[r2SCAN meta-GGA] BaSr3Cu [Pm-3m]: unscreened plasma frequency = 2.46 eV, Fermi velocity v_F (rms) = 3.61 ×10⁵ m/s, ρ_0 × λ = 33.8 ×10⁻¹⁶ Ω m²
[r2SCAN+rVV10] monoclinic BiScS2 [P2/c]: unscreened plasma frequency = 4.18 eV, Fermi velocity v_F (rms) = 11.5 ×10⁵ m/s, ρ_0 × λ = 32.6 ×10⁻¹⁶ Ω m², ħω_p,min = 0.80 eV, ω_p,max = 5.33 eV, resistivity scaling figure of merit ρλ for the best axis = 20.3 ×10⁻¹⁶ Ω m²
[r2SCAN meta-GGA] hexagonal Sc4As3Te [P63/mmc]: unscreened plasma frequency = 2.58 eV, Fermi velocity v_F (rms) = 4.86 ×10⁵ m/s, ρ_0 × λ = 36.7 ×10⁻¹⁶ Ω m², ħω_p,min = 0.58 eV, ω_p,max = 3.13 eV, resistivity scaling figure of merit ρλ for the best axis = 25.2 ×10⁻¹⁶ Ω m²
[r2SCAN meta-GGA] LaPt2CuGa2 [Cmmm]: unscreened plasma frequency = 5.19 eV, Fermi velocity v_F (rms) = 5.96 ×10⁵ m/s, ρ_0 × λ = 11.6 ×10⁻¹⁶ Ω m², ħω_p,min = 3.86 eV, ω_p,max = 6.57 eV, resistivity scaling figure of merit ρλ for the best axis = 8.17 ×10⁻¹⁶ Ω m²
[r2SCAN meta-GGA] Mg3PdZn2 [Cmmm]: unscreened plasma frequency = 7.15 eV, Fermi velocity v_F (rms) = 10.7 ×10⁵ m/s, ρ_0 × λ = 10.7 ×10⁻¹⁶ Ω m², ħω_p,min = 6.60 eV, ω_p,max = 7.54 eV, resistivity scaling figure of merit ρλ for the best axis = 9.83 ×10⁻¹⁶ Ω m²
[r2SCAN meta-GGA] rhombohedral La3CoIn [R-3c]: unscreened plasma frequency = 3.72 eV, Fermi velocity v_F (rms) = 4.27 ×10⁵ m/s, ρ_0 × λ = 16.3 ×10⁻¹⁶ Ω m², ħω_p,min = 3.67 eV, ω_p,max = 3.80 eV, resistivity scaling figure of merit ρλ for the best axis = 15.9 ×10⁻¹⁶ Ω m²
[r2SCAN meta-GGA] tetragonal TiV4Si3 [I4/mcm]: unscreened plasma frequency = 2.44 eV, Fermi velocity v_F (rms) = 2.08 ×10⁵ m/s, ρ_0 × λ = 18.7 ×10⁻¹⁶ Ω m², ħω_p,min = 1.90 eV, ω_p,max = 3.26 eV, resistivity scaling figure of merit ρλ for the best axis = 11.9 ×10⁻¹⁶ Ω m²
[r2SCAN meta-GGA] hexagonal Zr3Ti3GeSi2 [P-62m]: unscreened plasma frequency = 2.64 eV, Fermi velocity v_F (rms) = 2.84 ×10⁵ m/s, ρ_0 × λ = 21.3 ×10⁻¹⁶ Ω m², ħω_p,min = 1.66 eV, ω_p,max = 3.92 eV, resistivity scaling figure of merit ρλ for the best axis = 9.74 ×10⁻¹⁶ Ω m²
[r2SCAN meta-GGA] rhombohedral Ta4NbSn2 [R-3m]: unscreened plasma frequency = 3.36 eV, Fermi velocity v_F (rms) = 3.53 ×10⁵ m/s, ρ_0 × λ = 16.9 ×10⁻¹⁶ Ω m², ħω_p,min = 3.18 eV, ω_p,max = 3.44 eV, resistivity scaling figure of merit ρλ for the best axis = 15.8 ×10⁻¹⁶ Ω m²
[r2SCAN meta-GGA] Cu2AuAsSe4 [I-42m]: unscreened plasma frequency = 1.31 eV, Fermi velocity v_F (rms) = 3.19 ×10⁵ m/s, ρ_0 × λ = 95.9 ×10⁻¹⁶ Ω m², ħω_p,min = 1.28 eV, ω_p,max = 1.32 eV, resistivity scaling figure of merit ρλ for the best axis = 93.9 ×10⁻¹⁶ Ω m²
[r2SCAN meta-GGA] tetragonal Ca5Ag2Ga [I4/mcm]: unscreened plasma frequency = 2.57 eV, Fermi velocity v_F (rms) = 3.42 ×10⁵ m/s, ρ_0 × λ = 27.1 ×10⁻¹⁶ Ω m², ħω_p,min = 2.55 eV, ω_p,max = 2.58 eV, resistivity scaling figure of merit ρλ for the best axis = 26.3 ×10⁻¹⁶ Ω m²
[r2SCAN meta-GGA] orthorhombic Mg2Ni3Si2 [Pmma]: unscreened plasma frequency = 3.44 eV, Fermi velocity v_F (rms) = 4.06 ×10⁵ m/s, ρ_0 × λ = 18.3 ×10⁻¹⁶ Ω m², ħω_p,min = 2.56 eV, ω_p,max = 3.95 eV, resistivity scaling figure of merit ρλ for the best axis = 14.7 ×10⁻¹⁶ Ω m²
[r2SCAN meta-GGA] tetragonal Mg3PdAu4 [P4/mmm]: unscreened plasma frequency = 7.00 eV, Fermi velocity v_F (rms) = 10.3 ×10⁵ m/s, ρ_0 × λ = 10.8 ×10⁻¹⁶ Ω m², ħω_p,min = 6.33 eV, ω_p,max = 7.31 eV, resistivity scaling figure of merit ρλ for the best axis = 10.1 ×10⁻¹⁶ Ω m²
[r2SCAN meta-GGA] tetragonal TaCuZn2 [P4mm]: unscreened plasma frequency = 6.21 eV, Fermi velocity v_F (rms) = 7.33 ×10⁵ m/s, ρ_0 × λ = 9.84 ×10⁻¹⁶ Ω m², ħω_p,min = 5.15 eV, ω_p,max = 6.68 eV, resistivity scaling figure of merit ρλ for the best axis = 8.50 ×10⁻¹⁶ Ω m²
[r2SCAN meta-GGA] rhombohedral AgIn4SnS8 [R3m]: unscreened plasma frequency = 2.04 eV, Fermi velocity v_F (rms) = 4.39 ×10⁵ m/s, ρ_0 × λ = 53.9 ×10⁻¹⁶ Ω m², ħω_p,min = 1.84 eV, ω_p,max = 2.14 eV, resistivity scaling figure of merit ρλ for the best axis = 47.9 ×10⁻¹⁶ Ω m²
[r2SCAN meta-GGA] Sr2Ir2InSi [P4mm]: unscreened plasma frequency = 3.01 eV, Fermi velocity v_F (rms) = 4.27 ×10⁵ m/s, ρ_0 × λ = 23.5 ×10⁻¹⁶ Ω m², ħω_p,min = 2.99 eV, ω_p,max = 3.03 eV, resistivity scaling figure of merit ρλ for the best axis = 23.2 ×10⁻¹⁶ Ω m²
[r2SCAN meta-GGA] tetragonal HfZrBi [I4mm]: unscreened plasma frequency = 2.78 eV, Fermi velocity v_F (rms) = 3.43 ×10⁵ m/s, ρ_0 × λ = 23.6 ×10⁻¹⁶ Ω m², ħω_p,min = 2.61 eV, ω_p,max = 3.10 eV, resistivity scaling figure of merit ρλ for the best axis = 20.1 ×10⁻¹⁶ Ω m²
[r2SCAN+rVV10] monoclinic AuAsTe4 [C2/m]: unscreened plasma frequency = 7.50 eV, Fermi velocity v_F (rms) = 11.2 ×10⁵ m/s, ρ_0 × λ = 10.3 ×10⁻¹⁶ Ω m², ħω_p,min = 6.75 eV, ω_p,max = 8.21 eV, resistivity scaling figure of merit ρλ for the best axis = 8.72 ×10⁻¹⁶ Ω m²
[r2SCAN+rVV10] rhombohedral Y8P3Te3Se [R-3m]: unscreened plasma frequency = 2.30 eV, Fermi velocity v_F (rms) = 3.67 ×10⁵ m/s, ρ_0 × λ = 39.0 ×10⁻¹⁶ Ω m², ħω_p,min = 1.56 eV, ω_p,max = 2.59 eV, resistivity scaling figure of merit ρλ for the best axis = 31.6 ×10⁻¹⁶ Ω m²
[r2SCAN meta-GGA] tetragonal ordered Zr0.5Ti1.5Mo [P4/mmm]: unscreened plasma frequency = 4.55 eV, Fermi velocity v_F (rms) = 3.00 ×10⁵ m/s, ρ_0 × λ = 7.67 ×10⁻¹⁶ Ω m², ħω_p,min = 3.21 eV, ω_p,max = 5.09 eV, resistivity scaling figure of merit ρλ for the best axis = 6.10 ×10⁻¹⁶ Ω m²
[r2SCAN meta-GGA] monoclinic Na2MnV2Se6 [C2/m]: unscreened plasma frequency = 0.26 eV, Fermi velocity v_F (rms) = 0.91 ×10⁵ m/s, ρ_0 × λ = 715 ×10⁻¹⁶ Ω m², ħω_p,min = 0.20 eV, ω_p,max = 0.30 eV, resistivity scaling figure of merit ρλ for the best axis = 555 ×10⁻¹⁶ Ω m²
[r2SCAN meta-GGA] monoclinic CuTe [C2/m]: unscreened plasma frequency = 4.40 eV, Fermi velocity v_F (rms) = 5.76 ×10⁵ m/s, ρ_0 × λ = 16.2 ×10⁻¹⁶ Ω m², ħω_p,min = 3.09 eV, ω_p,max = 5.99 eV, resistivity scaling figure of merit ρλ for the best axis = 10.7 ×10⁻¹⁶ Ω m²
[r2SCAN meta-GGA] orthorhombic Pd3PtB [Immm]: unscreened plasma frequency = 4.94 eV, Fermi velocity v_F (rms) = 6.33 ×10⁵ m/s, ρ_0 × λ = 13.3 ×10⁻¹⁶ Ω m², ħω_p,min = 4.72 eV, ω_p,max = 5.33 eV, resistivity scaling figure of merit ρλ for the best axis = 11.4 ×10⁻¹⁶ Ω m²
[r2SCAN meta-GGA] Co3Ni2Ir2 [C2/m]: unscreened plasma frequency = 4.94 eV, Fermi velocity v_F (rms) = 3.52 ×10⁵ m/s, ρ_0 × λ = 8.56 ×10⁻¹⁶ Ω m², ħω_p,min = 3.93 eV, ω_p,max = 5.95 eV, resistivity scaling figure of merit ρλ for the best axis = 5.91 ×10⁻¹⁶ Ω m²